## hexagonal MgNi3Rh3P4 (P-6m2)
r2SCAN results
bulk modulus K: 203 GPa

## Ag2MgSnSe4 (I-4), electrons
HSE06 + SOC results
maximum power factor per unit relaxation time (PF/τ) for Seebeck magnitudes ≥ 100 μV/K at 900 K: 7.3 ×10¹⁰ W/(m K² s)

## hexagonal Sc3ZnAl3Si2 (P-62m)
TPSS results
electronic density of states near the Fermi level (within about 0.2 eV): 0.523 states/eV per atom

## monoclinic HfPt2Se5Te (Cm)
r²SCAN+rVV10 results
cell volume per atom: 24.0 Å3/atom

## orthorhombic MgPdPt2O6 (Cmmm), O-site vacancy, site 8p at 0.21 0.37 0
r²SCAN with HSE06 band edges results
remark: further charges may be stable
ZPL (h⁺ capture at q = -1): 1.35 eV
relaxation energy E_rel (hole capture, initial charge -1): 0.20 eV
average phonon energy ⟨ħω⟩ for hole trapping at a defect of charge -1: 43 meV
lower bound on the Huang–Rhys factor S for hole capture in charge state -1: 4.7
classical activation barrier to radiationless hole capture at a centre of charge -1: 1.64 eV
peak photon energy emitted if hole capture by the -1 charge state is radiative: 1.15 eV

## BaSrZn (I4mm), (001) surface, ending in Ba over Zn
r2SCAN results
vacuum work function: 2.57 eV

## tetragonal ordered Ga0.5Al0.5N (I-42d), mobile electrons
HSE06 + SOC results
(S²σ/τ)_max at T = 300 K: 5.5 ×10¹⁰ W/(m K² s)
(S²σ/τ)_max at T = 600 K: 19 ×10¹⁰ W/(m K² s)
(S²σ/τ)_max at T = 900 K: 39 ×10¹⁰ W/(m K² s)

## orthorhombic ordered MgSe0.8S0.2 (Immm)
r2SCAN results
largest ωLO among the polar modes: 348 cm⁻¹

## Sc2MgRh4In (P4/mmm)
r2SCAN results
absorption cross section per particle volume (C_abs/V) for a small sphere immersed in water, 400 to 700 nm: 20 μm²/μm³
absorption cross section per particle volume (C_abs/V) for a small sphere immersed in water, 700 to 1350 nm: 4.9 μm²/μm³

## orthorhombic CoBiS (Pmn21), +2.25% biaxial strain in the (010) plane
HSE06 results
strain energy: 11.52 meV atom⁻¹
average in-plane stress (tensile positive): 4.359 GPa

## rhombohedral TaWMoCo9 (R3m), Nb incorporated on the Ta sublattice, 1 in 4
BEEF-vdW results
substitution energy: 0.20 eV

## rhombohedral YbPb2P2 (R-3m)
r²SCAN+rVV10 results
occupation n_5d per Yb atom: 1.8
occupation n_4f per Yb atom: 13.8
centroid of the occupied Yb 4f PDOS (EF = 0): -0.40 eV
occupation n_6s per Pb atom: 1.8
centroid of the occupied Pb 6s PDOS (EF = 0): -8.64 eV
occupation n_6p per Pb atom: 1.9

## Pb2CGe (R3m)
r2SCAN results
cell volume per atom: 25.2 Å3/atom

## LiNiO2 (C2/m)
r²SCAN+U results
magnetization M: 0.00 μ_B/atom

## Ba(PF6)2 (P1)
r²SCAN+rVV10 results
energy above the convex hull: 0.0 meV atom⁻¹
cohesive energy Ec: 4.51 eV/atom
crystal density: 3.58 g/cm3

## orthorhombic Cr3CAs (Cmcm)
r2SCAN results
magnetization M: 0.60 μ_B/atom